Task: estimate the r2SCAN shifted to the HSE06 gap + spin-orbit coupling result for Cs₂PdAt₂Cl₄ [#139].
Answer: energy at which direct absorption first reaches 10 per micrometre 1.64 eV and η_max of an ideal 0.5 μm thick solar cell (direct transitions only) 21.6 %

Task: estimate the r2SCAN + spin-orbit coupling result for yttrium indium oxide [#167].
Answer: spin-splitting energy ΔE (VB) 0.00 meV, α (VB spin splitting) 0.00 eV Å, conduction-band spin splitting 0.00 meV and k-linear conduction-band spin-splitting coefficient 0.00 eV Å